First-principles data

When ZrHf3Si8 (C222, #21) is calculated with GGA-PBEsol, the unit cell volume is 380.7 Å³ and the number of formula units Z is 2.
We ran DFT-LDA on AuGa7 (Fm-3m, #225) and found that its unit cell volume (Z = 4) is 542.9 Å³.
We ran GGA-PBEsol on MnRu4Ga3 (R-3m, #166) (remark: not the ground state) and found that its unit cell volume (hexagonal axes, Z = 3) is 315.9 Å³.
When GaTeH (P1) is calculated with HSE06+D3(BJ), the unit cell volume (Z = 2) is 142.2 Å³.
We ran HSE on Na2InGaS4 (Amm2, #38) and found that its unit cell volume is 398.6 Å³ and its number of atoms in the cell is 16.
When Cu2AuGaSe4 (I-42m) is calculated with r²SCAN, the unit cell volume is 355.4 Å³ and the number of formula units Z is 2.
When Pt5Rh (P-62m, #189) is calculated with GGA-PBEsol, the unit cell volume (Z = 1) is 89.24 Å³.
We ran r2SCAN+U on Li2GaMoO4 (P2/c, #13) and found that its unit cell volume (16 atoms) is 149.9 Å³.